According to r²SCAN, Ag3SF2 (space group Immm) has a hull distance of 0.0 meV per atom, a cohesive energy (E_coh) of 3.07 eV atom⁻¹, an electronic density of states at the Fermi level N(EF) of 0.30 per eV per atom, an unrenormalized Sommerfeld coefficient γ0 of 4.26 mJ/(mol K²) and a mass density of 6.85 g/cc.
At the r²SCAN level, HfCoNiZn (space group F-43m) shows a hull distance of 0.0 meV per atom, a cohesive energy (E_coh) of 4.66 eV atom⁻¹, an electronic density of states at the Fermi level N(EF) of 0.37 per eV per atom, an unrenormalized Sommerfeld coefficient γ0 of 3.48 mJ/(mol K²), a mass density of 11.02 g/cc and a formation energy with SOC of -0.357 eV atom⁻¹.
At the r²SCAN level, ScPd9Au2 (space group P4/mmm) shows a hull distance of 13 meV per atom, a cohesive energy (E_coh) of 4.32 eV atom⁻¹, an electronic density of states at the Fermi level N(EF) of 0.91 per eV per atom, an unrenormalized Sommerfeld coefficient γ0 of 25.7 mJ/(mol K²), a mass density of 12.4 g/cc and a formation energy with SOC of -0.342 eV atom⁻¹.
At the r²SCAN level, Co2Ir (space group C2/m) shows a hull distance of 19 meV per atom, a cohesive energy (E_coh) of 5.51 eV atom⁻¹, an electronic density of states at the Fermi level N(EF) of 0.67 per eV per atom, an unrenormalized Sommerfeld coefficient γ0 of 4.71 mJ/(mol K²), a mass density of 14.12 g/cc and a formation energy with SOC of 0.016 eV atom⁻¹.
At the r²SCAN level, MnPdCu2 (space group Pmmn) shows a hull distance of 79 meV per atom, a cohesive energy (E_coh) of 3.97 eV atom⁻¹, an electronic density of states at the Fermi level N(EF) of 0.39 per eV per atom, an unrenormalized Sommerfeld coefficient γ0 of 3.68 mJ/(mol K²) and a mass density of 9.06 g/cc.
According to r²SCAN, La4Au5Ge2 (space group P2/m) has a hull distance of 98 meV per atom, a cohesive energy (E_coh) of 4.53 eV atom⁻¹, an electronic density of states at the Fermi level N(EF) of 0.57 per eV per atom, an unrenormalized Sommerfeld coefficient γ0 of 14.9 mJ/(mol K²), a mass density of 10.17 g/cc and a formation energy with SOC of -0.856 eV atom⁻¹.
At the r²SCAN level, Nb2FePd (space group P4/mmm) shows a hull distance of 95 meV per atom, a cohesive energy (E_coh) of 5.50 eV atom⁻¹, an electronic density of states at the Fermi level N(EF) of 0.62 per eV per atom, an unrenormalized Sommerfeld coefficient γ0 of 5.80 mJ/(mol K²) and a mass density of 9.38 g/cc.
According to r²SCAN, α-iron (Fe) has a hull distance of 0.0 meV per atom, a cohesive energy (E_coh) of 4.66 eV atom⁻¹, an electronic density of states at the Fermi level N(EF) of 0.73 per eV per atom, an unrenormalized Sommerfeld coefficient γ0 of 1.72 mJ/(mol K²) and a mass density of 7.88 g/cc. Measurements on it find a cohesive energy of 4.28 eV per atom (bcc, extrapolated to 0 K), a Sommerfeld coefficient of 5.02 mJ/(mol K²) (low-temperature linear term, rough value) and a density of 7.87 g/cm³ (α).
At the r²SCAN level, La3Pd12Sn (space group P4/mmm) shows a hull distance of 13 meV per atom, a cohesive energy (E_coh) of 4.74 eV atom⁻¹, an electronic density of states at the Fermi level N(EF) of 0.23 per eV per atom, an unrenormalized Sommerfeld coefficient γ0 of 8.5 mJ/(mol K²), a mass density of 10.49 g/cc and a formation energy with SOC of -0.723 eV atom⁻¹.
At the r²SCAN level, Pa2N2Po (space group I4/mmm) shows a hull distance of 0.0 meV per atom, a cohesive energy (E_coh) of 6.60 eV atom⁻¹, an electronic density of states at the Fermi level N(EF) of 0.83 per eV per atom, an unrenormalized Sommerfeld coefficient γ0 of 9.85 mJ/(mol K²), a mass density of 11.37 g/cc and a formation energy with SOC of -1.681 eV atom⁻¹.
At the r²SCAN level, NbRh6Pt2 (space group C2/m) shows a hull distance of 32 meV per atom, a cohesive energy (E_coh) of 5.89 eV atom⁻¹, an electronic density of states at the Fermi level N(EF) of 1.01 per eV per atom, an unrenormalized Sommerfeld coefficient γ0 of 21.33 mJ/(mol K²), a mass density of 14.08 g/cc and a formation energy with SOC of -0.282 eV atom⁻¹.
At the r²SCAN level, Mn (manganese) (space group Cmcm) shows a hull distance of 0.0 meV per atom, a cohesive energy (E_coh) of 3.23 eV atom⁻¹, an electronic density of states at the Fermi level N(EF) of 0.72 per eV per atom, an unrenormalized Sommerfeld coefficient γ0 of 1.70 mJ/(mol K²) and a mass density of 6.21 g/cc. In the lab, Mn (I-43m) shows a cohesive energy of 280.7 kJ/mol (298 K). In the lab, Mn (alpha, I-43m) shows a density of 7.44 g/cm³ (293 K). In the lab, Mn (phase not stated) shows a Sommerfeld coefficient of 13.8 mJ/(mol K²) (2 to 4 K).
At the r²SCAN level, ZrTiMoPt (space group F-43m) shows a hull distance of 88 meV per atom, a cohesive energy (E_coh) of 6.02 eV atom⁻¹, an electronic density of states at the Fermi level N(EF) of 0.43 per eV per atom, an unrenormalized Sommerfeld coefficient γ0 of 4.04 mJ/(mol K²), a mass density of 10.61 g/cc and a formation energy with SOC of -0.605 eV atom⁻¹.
According to r2SCAN+rVV10, Y3Zr2N4 (space group P-3m1) has a hull distance of 44 meV per atom, a cohesive energy (E_coh) of 6.71 eV atom⁻¹, an electronic density of states at the Fermi level N(EF) of 0.22 per eV per atom, an unrenormalized Sommerfeld coefficient γ0 of 4.59 mJ/(mol K²) and a mass density of 6.17 g/cc.
According to r²SCAN, Ca3Mg3Zn8 (space group Immm) has a hull distance of 14 meV per atom, a cohesive energy (E_coh) of 1.89 eV atom⁻¹, an electronic density of states at the Fermi level N(EF) of 0.41 per eV per atom, an unrenormalized Sommerfeld coefficient γ0 of 13.4 mJ/(mol K²) and a mass density of 4.23 g/cc.
According to r²SCAN, CaAlSi2 (space group Pnma) has a hull distance of 123 meV per atom, a cohesive energy (E_coh) of 4.01 eV atom⁻¹, an electronic density of states at the Fermi level N(EF) of 0.37 per eV per atom, an unrenormalized Sommerfeld coefficient γ0 of 3.48 mJ/(mol K²) and a mass density of 2.61 g/cc.
According to r2SCAN+U+rVV10, CsPbCo2Cl8 (space group R-3) has a hull distance of 95 meV per atom, an electronic density of states at the Fermi level N(EF) of 0.40 per eV per atom, an unrenormalized Sommerfeld coefficient γ0 of 11.4 mJ/(mol K²), a mass density of 3.71 g/cc and a formation energy with SOC of -1.189 eV atom⁻¹.
At the r²SCAN level, Hf4NbIn3 (space group P4/mmm) shows a hull distance of 69 meV per atom, a cohesive energy (E_coh) of 5.04 eV atom⁻¹, an electronic density of states at the Fermi level N(EF) of 0.55 per eV per atom, an unrenormalized Sommerfeld coefficient γ0 of 10.40 mJ/(mol K²), a mass density of 11.24 g/cc and a formation energy with SOC of -0.160 eV atom⁻¹.
At the r²SCAN level, Co13Ni2 (space group P-1) shows a hull distance of 22 meV per atom, a cohesive energy (E_coh) of 4.71 eV atom⁻¹, an electronic density of states at the Fermi level N(EF) of 0.89 per eV per atom, an unrenormalized Sommerfeld coefficient γ0 of 31.3 mJ/(mol K²) and a mass density of 8.93 g/cc.
At the r²SCAN level, Hf4Fe7Ge6 (space group Im-3m) shows a hull distance of 71 meV per atom, a cohesive energy (E_coh) of 5.13 eV atom⁻¹, an electronic density of states at the Fermi level N(EF) of 0.45 per eV per atom, an unrenormalized Sommerfeld coefficient γ0 of 18.2 mJ/(mol K²), a mass density of 10.27 g/cc and a formation energy with SOC of -0.341 eV atom⁻¹.
At the r²SCAN level, RhIr2Ga6 (space group P-3m1) shows a hull distance of 87 meV per atom, a cohesive energy (E_coh) of 4.53 eV atom⁻¹, an electronic density of states at the Fermi level N(EF) of 0.44 per eV per atom, an unrenormalized Sommerfeld coefficient γ0 of 9.27 mJ/(mol K²), a mass density of 9.93 g/cc and a formation energy with SOC of -0.436 eV atom⁻¹.
At the r²SCAN level, Sc2CS (space group R-3m) shows a hull distance of 0.0 meV per atom, a cohesive energy (E_coh) of 6.21 eV atom⁻¹, an electronic density of states at the Fermi level N(EF) of 0.03 per eV per atom, an unrenormalized Sommerfeld coefficient γ0 of 0.24 mJ/(mol K²) and a mass density of 3.65 g/cc.
According to r²SCAN, PrPtSn (space group Pnma) (remark: 4f levels left out) has a hull distance of 0.0 meV per atom, an electronic density of states at the Fermi level N(EF) of 0.52 per eV per atom, an unrenormalized Sommerfeld coefficient γ0 of 3.69 mJ/(mol K²), a mass density of 10.68 g/cc and a formation energy with SOC of -1.105 eV atom⁻¹.
According to r²SCAN, Cu2InSe2S (space group Cc) has a hull distance of 4 meV per atom, a cohesive energy (E_coh) of 3.51 eV atom⁻¹, an electronic density of states at the Fermi level N(EF) of 0.48 per eV per atom, an unrenormalized Sommerfeld coefficient γ0 of 6.84 mJ/(mol K²) and a mass density of 5.47 g/cc.